LiNbO3-type FeScO3 in R3c was studied in hybrid DFT (HSE06), where its cell volume V (hexagonal axes) equals 324.6 Å³, its number of formula units Z equals 6 and its volume per atom equals 10.82 Å³.
Zr4Nb2C3N3 in P-3m1 was studied in DFT (PBEsol), where its volume of the unit cell equals 140.9 Å³ and its number of formula units Z equals 1.
Be3V2O8 in R3 was studied in DFT (r2SCAN), where its conventional cell volume (hexagonal axes) equals 1246 Å³ and its number of formula units Z equals 9.
Within DFT (PBEsol), W2NbC2Si in Cm is found to have a volume of the unit cell (12 atoms) of 147.2 Å³.